Computed values

| formula | symmetry | method | result |
|---|---|---|---|
| GaZnAu5 | No. 63 | DFT-r2SCAN | E above hull 23 meV per atom; E_coh per atom 3.19 eV atom⁻¹; density of states at the Fermi level 0.27 per eV per atom; unenhanced Sommerfeld coefficient γ 4.48 mJ/(mol K²); density 15.34 g/cm³; E_form (SOC) -0.134 eV atom⁻¹ |
| Cr2Ag2SbS6 | No. 12 | DFT-r2SCAN | vibrational contribution to the entropy at 50 K 51 J/(mol K); vibrational contribution to the entropy at 100 K 120 J/(mol K); vibrational contribution to the entropy at 200 K 246 J/(mol K); vibrational contribution to the entropy at 298 K 341 J/(mol K); vibrational contribution to the entropy at 600 K 521 J/(mol K); vibrational contribution to the entropy at 1000 K 660 J/(mol K) |
| InFeBa2O6 | No. 225 | r2SCAN+U | E above hull 45 meV per atom; density of states at the Fermi level 0.23 per eV per atom; unenhanced Sommerfeld coefficient γ 5.5 mJ/(mol K²); density 6.73 g/cm³ |
| MnRh2Ge | No. 123 | DFT-r2SCAN | E above hull 62 meV per atom; E_coh per atom 5.02 eV atom⁻¹; density of states at the Fermi level 0.36 per eV per atom; unenhanced Sommerfeld coefficient γ 3.36 mJ/(mol K²); density 9.97 g/cm³ |